Calculated properties

crystal	space group	method	result
γ-vanadium dihydride	-	GGA-PBE	unit cell volume 74.57 Å³; number of atoms in the cell 12
ZrPtS4	P-3m1	MACE-MPA-0+D3(BJ) (machine-learned potential)	unit cell volume 119.5 Å³; number of formula units Z 1; volume per atom 19.92 Å³
defect chalcopyrite CdAl2Te4	I-4	PET-OMAD-S (machine-learned potential)	unit cell volume (Z = 2) 442.9 Å³
Mn2CrSbS6	Imma	r2SCAN+rVV10	unit cell volume (Z = 8) 1618 Å³; volume per atom 20.23 Å³
MnOsIrGa	F-43m	r²SCAN	unit cell volume (Z = 4) 217.8 Å³
TaNi6Ga	P4/mmm	BEEF-vdW	unit cell volume (8 atoms) 96.48 Å³
Pb4Se3S	Pm-3m	MACE-MPA-0 (machine-learned potential)	unit cell volume 236.4 Å³; number of atoms in the cell 8
KNaCl2	R-3m	r2SCAN+rVV10	unit cell volume (hexagonal axes) 308.3 Å³; number of formula units Z 3
WRu2Al	Fm-3m	r²SCAN	unit cell volume 225.9 Å³; number of atoms in the cell 16
delafossite copper scandium oxide	R-3m	r2SCANh	unit cell volume (hexagonal axes, Z = 3) 152.2 Å³
In5P2As2Sb	I-4m2	GGA-PBE	unit cell volume 596.3 Å³; number of formula units Z 2
KNaPdAs2	Cmcm	r²SCAN	unit cell volume 491.4 Å³; number of formula units Z 4; volume per atom 24.57 Å³